orthorhombic Cu4Si4Tm3 [Immm] / DFT-r2SCAN / shear elastic modulus: 88.1 GPa / Young's modulus: 213 GPa / negative ratio of transverse to axial strain: 0.21 / ρ: 8.19 g/cm³ / bulk modulus −V(∂P/∂V): 121 GPa / AU: 0.07